{"compound": "BaAg2Zn2", "space_group": "I4/mmm", "system": "(100) surface, 7.1 Å film", "method": "WC", "remark": "doubtful", "average DOS within approximately ±0.2 eV of the Fermi level [states/eV per atom]": 0.397}
{"compound": "(112̄0) zeta-Ti₄N₃ surface", "system": "7.4 Å thick film", "method": "optPBE-vdW", "average DOS within approximately ±0.2 eV of the Fermi level [states/eV per atom]": 0.589}
{"compound": "lanthanum tantalum germanide (LaTa₂Ge₂)", "space_group": "I4/mmm, No. 139", "system": "biaxial ε_∥ = +1.5%, (100) plane", "method": "TASK", "average DOS within approximately ±0.2 eV of the Fermi level [states/eV per atom]": 0.264}
{"compound": "tin vanadium sulfide (SnVS₄)", "space_group": "P2/m, No. 10", "method": "vdW-DF-C09", "average DOS within approximately ±0.2 eV of the Fermi level [states/eV per atom]": 0.445, "spin polarisation of the electronic states near the Fermi level [%]": 46.18, "highest spin magnetic moment among all atomic sites [μB]": 0.747}
{"compound": "rhodium palladium arsenide (RhPdAs)", "space_group": "P6̄2m, No. 189", "system": "-1% [0001] uniaxial strain", "method": "r²SCAN", "average DOS within approximately ±0.2 eV of the Fermi level [states/eV per atom]": 0.267, "strain-induced change in total energy [meV/atom]": 0.641, "σ (uniaxial, tension positive) [GPa]": -1.202}
{"compound": "RhSn2", "space_group": "Fm-3m", "system": "(111) surface, 10.9 Å film", "method": "GGA-PBEsol", "average DOS within approximately ±0.2 eV of the Fermi level [states/eV per atom]": 0.593}
{"compound": "Ru-Rh-Ni compound Ru₄RhNi", "space_group": "P3m1, No. 156", "method": "HSE", "average DOS within approximately ±0.2 eV of the Fermi level [states/eV per atom]": 0.709}
{"compound": "SrCaPt3Zn", "space_group": "R3m", "system": "at 15 GPa", "method": "rMS-RPBEl", "average DOS within approximately ±0.2 eV of the Fermi level [states/eV per atom]": 0.252}
{"compound": "copper aluminum telluride", "space_group": "R3m, No. 160", "system": "+4.5% [11̄00] uniaxial strain", "method": "LDA (VWN)", "average DOS within approximately ±0.2 eV of the Fermi level [states/eV per atom]": 0.122}
{"compound": "LaAu2Ag2", "space_group": "I4/mmm", "method": "WC", "average DOS within approximately ±0.2 eV of the Fermi level [states/eV per atom]": 0.408}
{"compound": "Si3SnO6", "space_group": "R-3m", "method": "GGA-PBEsol", "average DOS within approximately ±0.2 eV of the Fermi level [states/eV per atom]": 0.200, "Voigt–Reuss–Hill shear modulus [GPa]": 76.04, "E_VRH [GPa]": 184.2, "ν (Hill average)": 0.211, "polycrystalline P-wave velocity [km/s]": 6.928, "aggregate shear-wave velocity V_S [km/s]": 4.193}
{"compound": "indium selenide (In₃Se₂)", "space_group": "Fdd2, No. 43", "system": "(1 0 0) facet, 6.1 Å thick film", "method": "GGA-PBEsol", "average DOS within approximately ±0.2 eV of the Fermi level [states/eV per atom]": 0.421}
{"compound": "platinum aluminum germanide (PtAl₄Ge)", "system": "(101)-cut slab, thickness ≈ 14 Å, indices referred to the ordered cell, In substituted for the outermost Al", "method": "HSE", "average DOS within approximately ±0.2 eV of the Fermi level [states/eV per atom]": 0.285}
{"compound": "Fe-Sn compound Fe₅Sn", "space_group": "P3̄m1, No. 164", "method": "r²SCAN+SOC", "average DOS within approximately ±0.2 eV of the Fermi level [states/eV per atom]": 0.509, "highest spin magnetic moment among all atomic sites [μB]": 2.834, "largest magnitude of the atomic orbital moment μ_L [μB]": 0.074}
{"compound": "B19 NbPt", "system": "-1.6% [001] uniaxial strain", "method": "r²SCAN", "average DOS within approximately ±0.2 eV of the Fermi level [states/eV per atom]": 0.805, "mean carrier speed at the Fermi energy [10⁵ m/s]": 4.324, "strain-induced change in total energy [meV/atom]": 4.295, "σ (uniaxial, tension positive) [GPa]": -5.411}
{"compound": "Ta-Au-Ni compound TaAuNi₂", "space_group": "I4/mmm, No. 139", "system": "lattice fixed to that of TaRhNi₂", "method": "LDA", "average DOS within approximately ±0.2 eV of the Fermi level [states/eV per atom]": 0.739, "mean carrier speed at the Fermi energy [10⁵ m/s]": 2.677, "highest spin magnetic moment among all atomic sites [μB]": 0.000}
{"compound": "(1 1 0) La₂AsTe surface", "space_group": "P4/mmm, No. 123", "system": "6.3 Å thick film", "method": "AM05", "average DOS within approximately ±0.2 eV of the Fermi level [states/eV per atom]": 0.521}
{"compound": "Au5PbGe", "space_group": "P4/mmm", "method": "PBEsol+SOC", "average DOS within approximately ±0.2 eV of the Fermi level [states/eV per atom]": 0.342}
{"compound": "Mo4Cr", "space_group": "I4/m", "system": "(110) surface, 14.6 Å film", "method": "r²SCAN", "average DOS within approximately ±0.2 eV of the Fermi level [states/eV per atom]": 0.735}
{"compound": "gold indium antimonide (AuInSb)", "space_group": "P3m1, No. 156", "system": "(112̄0) facet, 8.1 Å thick film", "method": "SOGGA", "average DOS within approximately ±0.2 eV of the Fermi level [states/eV per atom]": 0.516}
{"compound": "ditantalum silicide", "space_group": "I4/mcm, No. 140", "system": "biaxial ε_∥ = +3%, (001) plane", "method": "GGA-PBEsol", "average DOS within approximately ±0.2 eV of the Fermi level [states/eV per atom]": 0.560, "strain-induced change in total energy [meV/atom]": 35.23, "mean in-plane stress σ_∥ (positive = tensile) [GPa]": 11.56}
{"compound": "Mg-Cu-Sn compound Mg₂CuSn", "space_group": "F4̄3m, No. 216", "method": "rev-vdW-DF2", "average DOS within approximately ±0.2 eV of the Fermi level [states/eV per atom]": 0.428}
{"compound": "ordered Ba₀.₅Sr₀.₅Cd", "space_group": "R3m, No. 160", "system": "lattice fixed to that of BaSrZn₂", "method": "GGA-PBEsol", "average DOS within approximately ±0.2 eV of the Fermi level [states/eV per atom]": 1.053, "mean carrier speed at the Fermi energy [10⁵ m/s]": 2.596, "Voigt–Reuss–Hill shear modulus [GPa]": 3.64, "E_VRH [GPa]": 10.48, "stiffness matrix element C11 [GPa]": 54.07, "stiffness matrix element C12 [GPa]": 44.65}
{"compound": "Zr₂GeC", "space_group": "R3m, No. 160", "system": "lattice fixed to that of Ti₂GeC", "method": "GGA-PBEsol", "average DOS within approximately ±0.2 eV of the Fermi level [states/eV per atom]": 0.370, "mean carrier speed at the Fermi energy [10⁵ m/s]": 5.303}